First-principles data

## In7GaTe3Se5 in P3m1, at 1.5 GPa
rev-vdW-DF2 results
mean atomic volume: 30 Å³/atom

## Ru2ZnSb in Fm-3m, cubic
r2SCAN meta-GGA results
minimum Ru–Sb interatomic distance: 2.68 Å
minimum Ru–Zn interatomic distance: 2.68 Å